First-principles data

| Compound | Space group | Functional | Result |
|---|---|---|---|
| scandium monochloride | #166 | r2SCAN meta-GGA | mass density 2.80 g/cm³; formation energy with respect to competing phases 17 meV/atom; cohesive energy per atom 4.34 eV per atom; density of states at the Fermi energy 0.62 per eV per atom |
| Zn3Co2Zr3 | #189 | r2SCAN meta-GGA | resistivity–mean free path product along the worst axis 18.4 ×10⁻¹⁶ Ω m² |
| Li5Ni3Sn2O10 | P-1 | r2SCAN+U | total ms (with SOC) 5.00 μB per formula unit |
| antifluorite Li2S | Fm-3m | r2SCAN meta-GGA | phonon free energy at 50 K 56 meV/atom; phonon free energy at 100 K 55 meV/atom; phonon free energy at 200 K 47 meV/atom; phonon free energy at 298 K 31 meV/atom; phonon free energy at 600 K -58 meV/atom; phonon free energy at 1000 K -232 meV/atom |